Calculated properties

P4/nmm WO3(001) on I41/a SrMoO4(001) | r2SCAN+rVV10 | ideal work of separation: 0.770 J/m² | shortest interatomic distance across the interface: 2.13 Å | interface dipole (ID): 0.881 eV
P63/mmc AuSn(10-11) on an I4/mmm Ba2HfS4(001) substrate | r2SCAN+rVV10 (remark: this method failed a lab check: work of separation) | ideal work of separation: 0.79 J/m²
Pm-3m NiAl(110) on a P42/mnm TiO2(100) substrate, fit 2 | r2SCAN+rVV10 (remark: this method failed a lab check: work of separation) | ideal work of separation: 0.809 J/m²
I4/mmm KrF2(112) on Cm AlGa3N4(010) [wurtzite (11-20)] | r2SCAN+rVV10 | ideal work of separation: 1.62 J/m² | shortest interatomic distance across the interface: 1.67 Å | interface dipole (ID): 2.62 eV